Calculated properties

V2TiHfO8 [P2, monoclinic] / PW91 (remark: another spin order may be lower) / total spin moment: 2.00 μB/formula unit
As2Te2Se [P21] / rev-vdW-DF2 / total spin moment: 0.00 μB/formula unit
Ga3Co2Mn [P4/mmm, tetragonal] / DFT (PBEsol) (remark: other calculations of this phase find no net moment) / total spin moment: 2.33 μB/formula unit
In3LaO6 [R-3, rhombohedral] / r2SCAN meta-GGA / total spin moment: 0.00 μB/formula unit
Rh6Ti2B [Fm-3m, cubic] / r2SCAN meta-GGA / total spin moment: 0.00 μB/formula unit
CaNH [P4/nmm, tetragonal] / r2SCAN meta-GGA / total spin moment: 0.00 μB/formula unit
Mn2Na3SbO6 [C2/m, monoclinic] / r²SCAN+U / total spin moment: 0.00 μB/formula unit
IrTi3O [Cmcm, orthorhombic] / vdW-DF-cx / total spin moment: 0.00 μB/formula unit
SeBrCl3 [I-43m, cubic] / r²SCAN+D4 / total spin moment: 0.00 μB/formula unit
Ni2MgLa2 [Immm, orthorhombic] / r2SCAN meta-GGA / total spin moment: 0.3 μB/formula unit
Fe2La3B2N3 [I4/mmm, tetragonal] / DFT (PBEsol) / total spin moment: 2.28 μB/formula unit
K2ZrO3 [Pnma] / HSE06+D3 / total spin moment: 0.00 μB/formula unit